Simulation summary

According to r2SCAN meta-GGA, As2HfMn in P-3m1 has a cell volume V (Z = 1) of 76.40 Å³.

According to BEEF-vdW, NiRhScSn in F-43m has a unit-cell volume of 262.2 Å³ and a number of formula units Z of 4.

At the DFT (PBEsol) level, As2In3N in I-4m2 shows a unit cell volume of 279.3 Å³, a number of atoms in the cell of 12 and a volume per atom of 23.27 Å³.

At the PET-OMat-S (machine-learned potential) level, AlAs2Ga2Sb in P3m1 shows a conventional cell volume of 155.8 Å³ and a number of atoms in the cell of 6.

According to DFT (PBE), CuAu-ordered Ga2AsSb in P-4m2 has a unit-cell volume of 107.6 Å³, a number of atoms in the cell of 4 and a volume per atom of 26.91 Å³.

At the HSE06 hybrid DFT level, GeTe4Zn2 in I-4 shows a unit cell volume (Z = 2) of 426.0 Å³.

At the r2SCAN meta-GGA level, Ba2NdZn6 in Imma shows a unit cell volume of 909.7 Å³, a number of atoms in the cell of 36 and a volume per atom of 25.27 Å³.

At the DFT (PBEsol) level, CuS2Y in P-421m shows a cell volume V of 158.6 Å³, a number of formula units Z of 2 and a volume per atom of 19.83 Å³.